Computed values

At the r²SCAN level, tetragonal RuGdSr$_2$O$_6$ (I4/m) shows a distance to the next valence band of its spin of 0.25 eV.

At the r²SCAN level, KBaAmO4 (I4mm) shows a distance to the next valence band of its spin of 0.01 eV.

According to r²SCAN, tetragonal MnAc$_2$O$_2$Se$_2$ (P$\bar{4}$m2) has a distance to the next valence band of its spin of 0.00 eV.

At the r²SCAN level, tetragonal IrK$_2$Cl$_4$F$_2$ (I4/mmm) shows a distance to the next valence band of its spin of 0.23 eV.

At the r²SCAN level, trigonal Os$_2$NaCs$_3$O$_8$ (P$\bar{3}$m1) shows a distance to the next valence band of its spin of 0.00 eV.

According to r2SCAN+rVV10, monoclinic CuRbCsBr$_4$ (P2$_1$/m) has a distance to the next valence band of its spin of 0.02 eV.

According to r2SCAN+U, trigonal Co$_2$CdF$_6$ (P$\bar{3}$1m) has a distance to the next valence band of its spin of 0.00 eV.

At the r2SCAN+U level, monoclinic FeNa$_2$AtO$_6$ (P2$_1$/c) shows a distance to the next valence band of its spin of 0.10 eV.

According to r2SCAN+U, SrMgCoF6 (P-31c) has a distance to the next valence band of its spin of 0.00 eV and a distance to the valence top of the other spin of 0.89 eV.

According to r²SCAN, rhombohedral Rh$_3$CrNa$_4$S$_8$ (R$\bar{3}$m) has a distance to the next valence band of its spin of 0.02 eV.

According to r2SCAN+U, Li2FeCl4 (Imma) has a distance to the next valence band of its spin of 0.00 eV.

According to r2SCAN+U, orthorhombic FeSrF$_5$ (Immm) has a distance to the next valence band of its spin of 0.70 eV.

According to r²SCAN, CaEu(OH)2I2 (Cm) has a distance to the next valence band of its spin of 0.00 eV.

According to r2SCAN+rVV10, triclinic C$_8$H$_{12}$CuN$_{18}$O$_6$ (P$\bar{1}$) has a distance to the next valence band of its spin of 0.43 eV and a distance to the valence top of the other spin of 0.25 eV.

At the r2SCAN+U level, SrMnO2I (Cmcm) shows a distance to the next valence band of its spin of 0.00 eV.

According to r2SCAN+U+rVV10, rhombohedral MnTl$_3$NaCl$_6$ (R$\bar{3}$c) has a distance to the next valence band of its spin of 0.00 eV.

At the r2SCAN+rVV10 level, Cu(SO4)2 (C2/m) shows a distance to the next valence band of its spin of 0.27 eV.

At the r2SCAN+rVV10 level, monoclinic MnN$_4$H$_8$Cl$_2$ (C2/m) shows a distance to the next valence band of its spin of 0.43 eV.

At the r2SCAN+U level, orthorhombic MnEuCsO$_3$ (Cmcm) shows a distance to the next valence band of its spin of 0.00 eV.

According to r²SCAN, monoclinic HgCuLi$_2$F$_8$ (C2/m) has a distance to the next valence band of its spin of 0.35 eV.

At the r2SCAN+U level, triclinic ZrFeF$_6$ (P$\bar{1}$) shows a distance to the next valence band of its spin of 2.07 eV.

According to r²SCAN, orthorhombic PtLaO$_3$ (Pbcm) has a distance to the next valence band of its spin of 0.00 eV.

At the r²SCAN level, Cu10Zn4FeGe5S20 (C2) shows a distance to the next valence band of its spin of 0.00 eV.

At the r²SCAN level, monoclinic GdLiO$_2$ (P2$_1$/c) shows a distance to the next valence band of its spin of 0.00 eV.